Task: estimate the DFT-r2SCAN result for the (110) facet of tetragonal DyCrO<sub>4</sub> (dysprosium chromate) (space group I4<sub>1</sub>/amd) (outermost layer 2 O, subsurface DyCr).
Answer: work function 5.02 eV

Q: What does DFT-r2SCAN give for rhombohedral zinc platinum fluoride (ZnPtF<sub>6</sub>) (space group R-3)?
A: The incompressibility is 42 GPa.

Task: estimate the DFT-HSE06 result for Na3IrCl7 (space group Cm, no. 8).
Answer: calculated energy gap 1.31 eV

Task: estimate the DFT-r2SCAN result for trigonal lithium cadmium oxide (Li<sub>14</sub>Cd<sub>2</sub>O<sub>9</sub>) (space group P-3).
Answer: cadmium 4d occupation number per atom 10, occupied Cd 4d band centre relative to the VBM -6.67 eV, oxygen 2p occupation number per atom 5.4 and occupied O 2p band centre relative to the VBM -1.31 eV